Calculated properties

Calculations on Li3Sc(BO3)2 (P2_1/c) with r2SCAN yield an unsigned quadrupole coupling constant (QCC) of B of 2.71 MHz and a highest pure quadrupole resonance frequency of boron of 1.36 MHz. Calculations on Pd7Bi (Fm-3m) with r2SCAN (remark: metallic, and in good metals electrons carry most of the heat) yield a bulk modulus divided by modulus of rigidity of 5.41, a speed of sound (longitudinal) of 4.06 km s⁻¹, a transverse sound velocity of 1.56 km s⁻¹, a vm of 1.77 km s⁻¹, a ΘD of 210 K and a minimum phonon thermal conductivity of 0.63 W m⁻¹ K⁻¹. Calculations on Ca4GeTeSe4 (I4/m) with r2SCAN yield an E_form of -1.78 eV/atom. With r²SCAN with HSE06 band edges, we obtain for a Ge-site vacancy in Zn2GeSiN4 (I-4) (remark: further charges may be stable) a number of singly occupied orbitals in the +4 charge state of 0.00, a number of singly occupied orbitals in the +3 charge state of 1, a number of singly occupied orbitals in the +2 charge state of 0.00 and a number of singly occupied orbitals in the 0 charge state of 4. With r2SCAN, we obtain for a-Si0.63Al0.32Ca0.05O1.79 (remark: a learned potential made the glass) a dielectric constant κ (static) of 4.875. Calculations on a neutral Ga-site vacancy in InGa2Sb3 (Cc) (lattice site 4a (0.5 0.25 1.0), μ_Ga at the Ga-rich limit) with r²SCAN+rVV10 yield a ΔEf of 2.06 eV. With r²SCAN+U, we obtain for NiFe2(PO4)2 (P2_1) a single-crystal elastic constant C11 of 169 GPa, a single-crystal elastic constant C12 of 63.7 GPa, a single-crystal elastic constant C13 of 76.2 GPa, a single-crystal elastic constant C22 of 204 GPa, a single-crystal elastic constant C23 of 76.0 GPa and a single-crystal elastic constant C33 of 153 GPa. With WC, we obtain for CaGe (Cmcm) (+3% equibiaxial strain in (001)) a density of states N(E) averaged over approximately EF ± 0.2 eV of 0.462 states/eV per atom.